First-principles data

At the MACE-MPA-0 (machine-learned potential) level, CsHPd₂ (Fd3̄m) shows a volume of the unit cell of 618.5 Å³ and a number of atoms in the cell of 32.
According to PET-OMat-S (machine-learned potential), CuAu-I ordered InGaAs2 (P-4m2) has a unit cell volume (4 atoms) of 106.8 Å³.
At the r2SCAN level, N₅Sc₄Ti (I4/m) shows a volume of the unit cell (Z = 2) of 218.0 Å³.
According to r²SCAN+rVV10, AgInS₄Zn₂ (I4̄) has a unit cell volume of 345.3 Å³ and a number of formula units Z of 2.